DFT results

## Pb3S2Se in P-3m1
DFT (PBEsol) results
lowest optical phonon frequency at Γ (imaginary shown as negative): 46.62 cm^-1
average linear thermal expansion coefficient at 300 K: 18.70 ppm/°C
linear thermal expansion coefficient perpendicular to the c axis at 300 K: 18.83 ppm/°C
linear thermal expansion coefficient parallel to the c axis at 300 K: 18.44 ppm/°C
Grüneisen constant γ at 300 K: 2.152
isobaric heat capacity at 300 K: 151.08 J/(mol K)

## Be2SbN3 in Cmc21
DFT (r2SCAN) results
lowest optical phonon frequency at Γ (imaginary shown as negative): 148.5 cm^-1
average linear thermal expansion coefficient at 300 K: 4.809 ppm/°C
Grüneisen constant γ at 300 K: 0.975
isobaric heat capacity at 300 K: 90.54 J/(mol K)
S(298.15 K): 65.16 J/(mol K)

## TiNbMo2 in Fm-3m
DFT (PBEsol) results
lowest optical phonon frequency at Γ (imaginary shown as negative): 180.3 cm^-1
average linear thermal expansion coefficient at 300 K: 6.897 ppm/°C
Grüneisen constant γ at 300 K: 1.708
isobaric heat capacity at 300 K: 97.04 J/(mol K)
S(298.15 K): 122.28 J/(mol K)

## Al2SiS in I-42d
DFT (r2SCAN) results
lowest optical phonon frequency at Γ (imaginary shown as negative): 128.6 cm^-1
average linear thermal expansion coefficient at 300 K: 4.805 ppm/°C
Grüneisen constant γ at 300 K: 0.637
isobaric heat capacity at 300 K: 84.76 J/(mol K)
S(298.15 K): 92.08 J/(mol K)

## RhAl3 in Pm-3m
DFT (PBEsol) results
lowest optical phonon frequency at Γ (imaginary shown as negative): 141.8 cm^-1
average linear thermal expansion coefficient at 300 K: 14.48 ppm/°C
Grüneisen constant γ at 300 K: 2.439
isobaric heat capacity at 300 K: 92.88 J/(mol K)
S(298.15 K): 107.80 J/(mol K)

## GaNbO4 in P2/c
DFT (PBEsol) results
lowest optical phonon frequency at Γ (imaginary shown as negative): 135.7 cm^-1
⟨ε_∞⟩: 5.494
average linear thermal expansion coefficient at 300 K: 5.213 ppm/°C
Grüneisen constant γ at 300 K: 1.073
isobaric heat capacity at 300 K: 112.86 J/(mol K)
S(298.15 K): 103.08 J/(mol K)

## magnesium molybdate (MgMoO4) in Cmcm
PET-OMAD-S (machine-learned potential) results
lowest optical phonon frequency at Γ (imaginary shown as negative): 101.0 cm^-1
average linear thermal expansion coefficient at 300 K: 13.14 ppm/°C
Grüneisen constant γ at 300 K: 0.908
isobaric heat capacity at 300 K: 111.60 J/(mol K)
S(298.15 K): 112.92 J/(mol K)
experiment: MgMoO4 (C2/m): heat capacity 110.9 J/(mol K) (296.39 K), standard entropy 118.8 J/(mol K) (298 K)

## Nb3Cu in Cmmm
DFT (PBEsol) results
lowest optical phonon frequency at Γ (imaginary shown as negative): 89.53 cm^-1
average linear thermal expansion coefficient at 300 K: 8.565 ppm/°C
Grüneisen constant γ at 300 K: 1.803
isobaric heat capacity at 300 K: 97.84 J/(mol K)
S(298.15 K): 132.40 J/(mol K)

## NiAu2Zn in P4/mmm
DFT (PBEsol) results
lowest optical phonon frequency at Γ (imaginary shown as negative): 70.93 cm^-1
average linear thermal expansion coefficient at 300 K: 14.38 ppm/°C
Grüneisen constant γ at 300 K: 2.643
isobaric heat capacity at 300 K: 100.56 J/(mol K)
S(298.15 K): 161.64 J/(mol K)

## tetragonal hafnium oxide (HfO2), at 2.5 GPa
DFT (r2SCAN) results
lowest optical phonon frequency at Γ (imaginary shown as negative): 85.71 cm^-1
average linear thermal expansion coefficient at 300 K: 9.133 ppm/°C
linear thermal expansion coefficient perpendicular to the c axis at 300 K: 7.781 ppm/°C
linear thermal expansion coefficient parallel to the c axis at 300 K: 11.84 ppm/°C
Grüneisen constant γ at 300 K: 2.032
isobaric heat capacity at 300 K: 56.94 J/(mol K)
experiment: HfO2 (monoclinic, P21/c) at ambient pressure: linear thermal expansion coefficient 6.5 10⁻⁶/K (273 to 673 K), linear thermal expansion coefficient 6.3 10⁻⁶/K (298 to 1773 K); HfO2 (phase not stated) at ambient pressure: linear thermal expansion coefficient 6.45 10⁻⁶/K (293 to 1973 K), heat capacity 60.25 J/(mol K) (298.15 K)

## MgSn2 in R-3m
PET-OMAD-S (machine-learned potential) results
lowest optical phonon frequency at Γ (imaginary shown as negative): 137.7 cm^-1
average linear thermal expansion coefficient at 300 K: 14.37 ppm/°C
Grüneisen constant γ at 300 K: 1.139
isobaric heat capacity at 300 K: 73.53 J/(mol K)
S(298.15 K): 132.18 J/(mol K)

## ordered InP0.25As0.5Sb0.25 in P-4m2
PET-OMAD-S (machine-learned potential) results
lowest optical phonon frequency at Γ (imaginary shown as negative): 39.00 cm^-1
average linear thermal expansion coefficient at 300 K: 5.073 ppm/°C
Grüneisen constant γ at 300 K: 0.588
isobaric heat capacity at 300 K: 47.44 J/(mol K)
S(298.15 K): 78.08 J/(mol K)

## ordered In0.25Ga0.5Al0.25P in I-4
DFT (PBEsol) results
lowest optical phonon frequency at Γ (imaginary shown as negative): 90.54 cm^-1
average linear thermal expansion coefficient at 300 K: 4.055 ppm/°C
Grüneisen constant γ at 300 K: 0.579
isobaric heat capacity at 300 K: 43.60 J/(mol K)
S(298.15 K): 52.84 J/(mol K)

## Hf2MoRu in P4/mmm
DFT (r2SCAN) results
lowest optical phonon frequency at Γ (imaginary shown as negative): 107.1 cm^-1
average linear thermal expansion coefficient at 300 K: 7.185 ppm/°C
linear thermal expansion coefficient perpendicular to the c axis at 300 K: 7.753 ppm/°C
linear thermal expansion coefficient parallel to the c axis at 300 K: 6.047 ppm/°C
Grüneisen constant γ at 300 K: 1.725
isobaric heat capacity at 300 K: 99.48 J/(mol K)

## Cu2HfP2 in P-3m1
PET-OMAD-S (machine-learned potential) results
lowest optical phonon frequency at Γ (imaginary shown as negative): 102.6 cm^-1
average linear thermal expansion coefficient at 300 K: 12.55 ppm/°C
Grüneisen constant γ at 300 K: 2.069
isobaric heat capacity at 300 K: 115.55 J/(mol K)
S(298.15 K): 160.65 J/(mol K)

## AgBiO3 in C2/m
DFT (PBEsol) results
lowest optical phonon frequency at Γ (imaginary shown as negative): 65.24 cm^-1
average linear thermal expansion coefficient at 300 K: 9.208 ppm/°C
Grüneisen constant γ at 300 K: 0.859
isobaric heat capacity at 300 K: 106.90 J/(mol K)
S(298.15 K): 141.25 J/(mol K)

## CaYSe2 in P4/mmm
DFT (PBEsol) results
lowest optical phonon frequency at Γ (imaginary shown as negative): 84.55 cm^-1
average linear thermal expansion coefficient at 300 K: 13.18 ppm/°C
linear thermal expansion coefficient perpendicular to the c axis at 300 K: 13.14 ppm/°C
linear thermal expansion coefficient parallel to the c axis at 300 K: 13.25 ppm/°C
Grüneisen constant γ at 300 K: 1.653
isobaric heat capacity at 300 K: 97.72 J/(mol K)

## titanium(IV) nitride (Ti3N4) in C2/m
DFT (PBEsol) results
lowest optical phonon frequency at Γ (imaginary shown as negative): 141.8 cm^-1
average linear thermal expansion coefficient at 300 K: 9.139 ppm/°C
Grüneisen constant γ at 300 K: 2.152
isobaric heat capacity at 300 K: 127.54 J/(mol K)
S(298.15 K): 106.12 J/(mol K)

## HfNiGe in Pnma
PET-OMAD-S (machine-learned potential) results
lowest optical phonon frequency at Γ (imaginary shown as negative): 81.10 cm^-1
average linear thermal expansion coefficient at 300 K: 8.864 ppm/°C
Grüneisen constant γ at 300 K: 1.620
isobaric heat capacity at 300 K: 71.31 J/(mol K)
S(298.15 K): 98.49 J/(mol K)

## MgGe2 in R-3m
PET-OMAD-S (machine-learned potential) results
lowest optical phonon frequency at Γ (imaginary shown as negative): 162.8 cm^-1
average linear thermal expansion coefficient at 300 K: 16.69 ppm/°C
linear thermal expansion coefficient perpendicular to the c axis at 300 K: 5.829 ppm/°C
linear thermal expansion coefficient parallel to the c axis at 300 K: 38.42 ppm/°C
Grüneisen constant γ at 300 K: 1.431
isobaric heat capacity at 300 K: 72.45 J/(mol K)

## GaAlSe3 in R3c
DFT (PBEsol) results
lowest optical phonon frequency at Γ (imaginary shown as negative): 79.86 cm^-1
average linear thermal expansion coefficient at 300 K: 11.36 ppm/°C
Grüneisen constant γ at 300 K: 1.412
isobaric heat capacity at 300 K: 118.90 J/(mol K)
S(298.15 K): 168.95 J/(mol K)

## SnPbSi2O8 in C2/m
DFT (r2SCAN) results
lowest optical phonon frequency at Γ (imaginary shown as negative): 97.81 cm^-1
average linear thermal expansion coefficient at 300 K: 5.144 ppm/°C
Grüneisen constant γ at 300 K: 1.302
isobaric heat capacity at 300 K: 208.6 J/(mol K)
S(298.15 K): 180.5 J/(mol K)

## half-Heusler NbRhSn
DFT (r2SCAN) results
lowest optical phonon frequency at Γ (imaginary shown as negative): 187.3 cm^-1
average linear thermal expansion coefficient at 300 K: 6.388 ppm/°C
Grüneisen constant γ at 300 K: 1.644
isobaric heat capacity at 300 K: 70.95 J/(mol K)
S(298.15 K): 94.68 J/(mol K)

## Ti2N2O in I4/mmm
DFT (r2SCAN) results
lowest optical phonon frequency at Γ (imaginary shown as negative): 208.5 cm^-1
Grüneisen constant γ at 300 K: 0.414
isobaric heat capacity at 300 K: 88.10 J/(mol K)
S(298.15 K): 78.75 J/(mol K)